First-principles data

DFT-r2SCAN predicts that B20 CoSi (space group P213) has a density of 6.88 g/cm³, an energy above competing phases of -104 meV/atom, a cohesive energy of 5.16 eV/atom and a states at Fermi level of 0.14 per eV per atom. Experiment gives CoSi (P213) a density of 6.56 g/cm³ (300 K).